First-principles data

Y3AlO6 (space group Cmc2_1), Y_i by HSE06 hybrid DFT -> transition level above valence band (+3/+2) 4.45 eV, transition level below conduction band (+3/+2) 1.62 eV, transition level above valence band (+2/+1) 4.92 eV, transition level below conduction band (+2/+1) 1.15 eV, transition level above valence band (+1/0) 5.27 eV, transition level below conduction band (+1/0) 0.81 eV
Bi6Cr2O15 (space group Ccc2), (010) surface, no spin by r2SCAN meta-GGA -> surface energy 0.39 J/m²
Ge5Si10C (space group P3m1), +1% biaxial strain in the (0001) plane by r2SCAN meta-GGA -> density of states within about 0.4 eV of the Fermi level 0.056 states/eV per atom, energy relative to the unstrained cell 2.710 meV/atom, mean in-plane stress, positive in tension 2.187 GPa
Ti2IrPdCu2Al2 (space group P-4m2) by r2SCAN meta-GGA (remark: metallic, and in good metals electrons carry most of the heat) -> bulk over shear modulus 3.39, longitudinal sound speed 5.38 km/s, transverse sound speed 2.48 km/s, mean sound speed 2.79 km/s, Debye temperature 344 K, minimum lattice thermal conductivity 0.99 W/(m K)
non-crystalline Si19.5B11.6Al10.4O31N27.5 by r2SCAN+rVV10 (remark: a learned potential made the glass) -> density 2.632 g/cm³, Young's modulus 136.781 GPa, mean coordination of the cations 3.782, mean bond length 1.675 Å, formation energy -1.960 eV/atom
Ga12TeS11 (space group P1) by HSE06+D3 -> volume 21.6 Å³ per atom
Mg2TeSe (space group P3m1), at 300 K by r2SCAN+rVV10 -> cubic forces at classical thermal displacements percent of harmonic 23, four phonon percent of heat carrying phonons scattering 17, tunnelling percent of conductivity 0.00
Ce3GaBr3 (space group Pm-3m) by r2SCAN+rVV10 -> states at the Fermi level per eV per atom of its element (Ce 5d) 0.44, states at the Fermi level per eV per atom of its element (Ce 4f) 0.66, states at the Fermi level per eV per atom of its element (Ga 4s) 0.005, states at the Fermi level per eV per atom of its element (Ga 4p) 0.32, states at the Fermi level per eV per atom of its element (Br 4p) 0.008